According to r2SCAN, Tm$_{2}$Te$_{4}$SO$_{14}$ in P$\bar{1}$ has a unit-cell volume (42 atoms) of 590.9 Å³.
At the MACE-MPA-0 (machine-learned potential) level, As2O2Se in I4/mmm shows a unit-cell volume of 148.0 Å³ and a number of formula units Z of 2.
According to r2SCAN, BaSrTiNbO$_{6}$ in Pmmm has a unit-cell volume (10 atoms) of 129.3 Å³.
At the PBEsol level, Pb$_{2}$SeTe in R$\bar{3}$m shows a unit-cell volume (hexagonal axes) of 369.7 Å³ and a number of formula units Z of 3.
At the r2SCAN level, CuAlBr$_{4}$ in I$\bar{4}$ shows a unit-cell volume (Z = 2) of 354.4 Å³.
At the rev-vdW-DF2 level, WMoSTe3 in P3m1 shows a unit-cell volume of 139.7 Å³ and a number of atoms in the cell of 6.
At the PBEsol level, NbMoAlC in P$\bar{3}$m1 shows a unit-cell volume of 109.2 Å³ and a number of formula units Z of 2.
According to PBEsol, TlTaS$_{3}$ in Pnma has a unit-cell volume (20 atoms) of 446.2 Å³.
According to PBE, SnSi7 in Cmm2 has a unit-cell volume of 373.4 Å³ and a number of formula units Z of 2.
At the r2SCAN+rVV10 level, BeSO$_{4}$ in I$\bar{4}$ shows a unit-cell volume (12 atoms) of 134.8 Å³.
At the r2SCAN level, tetragonal strontium hafnium niobium oxide Sr₂HfNbO₆ in P4/mmm, no. 123 shows a unit-cell volume of 135.7 Å³ and a number of atoms in the cell of 10.
According to PBE, Tl6TaNbS4Se4 in Cmm2 has a unit-cell volume of 1004 Å³ and a number of atoms in the cell of 32.
According to PBEsol, Si$_{2}$GeSn in Fmm2 has a unit-cell volume of 404.2 Å³ and a number of atoms in the cell of 16.
At the r2SCAN level, CsBaPt4 in F-43m shows a unit-cell volume of 516.0 Å³ and a number of atoms in the cell of 24.
According to r2SCAN, Nb$_{2}$PtCo$_{3}$ in R$\bar{3}$m has a unit-cell volume (hexagonal axes, Z = 3) of 242.0 Å³ and a volume per atom of 13.44 Å³.
According to MACE-MPA-0 (machine-learned potential), SrIrRhO$_{6}$ in P312 has a unit-cell volume (Z = 1) of 130.8 Å³.
At the r2SCAN level, LiZn2AlSe4 in I-42m shows a unit-cell volume of 365.1 Å³ and a number of atoms in the cell of 16.
At the r2SCAN+rVV10 level, V$_{14}$Se$_{3}$S$_{33}$ in P1 shows a unit-cell volume of 999.5 Å³ and a number of atoms in the cell of 50.
At the r2SCAN level, ScGa$_{3}$O$_{6}$ in Pna2$_{1}$ shows a unit-cell volume of 430.0 Å³, a number of atoms in the cell of 40 and a volume per atom of 10.75 Å³.
At the PET-OMAD-S (machine-learned potential) level, Hf$_{3}$ZrN$_{4}$ in Pm$\bar{3}$m shows a unit-cell volume of 91.73 Å³ and a number of formula units Z of 1.
According to SCAN, ZrVN$_{2}$ in P4/mmm has a unit-cell volume (4 atoms) of 43.83 Å³.
At the r2SCAN+rVV10 level, RbHfReN$_{4}$ in R$\bar{3}$m shows a unit-cell volume (hexagonal axes, 42 atoms) of 869.0 Å³ and a volume per atom of 20.69 Å³.
At the PET-OMat-S (machine-learned potential) level, ZrPtGe in F$\bar{4}$3m shows a unit-cell volume of 238.8 Å³, a number of atoms in the cell of 12 and a volume per atom of 19.90 Å³.
At the r2SCAN level, NiZn$_{2}$Cu$_{4}$ in R3m shows a unit-cell volume (hexagonal axes, Z = 3) of 250.0 Å³.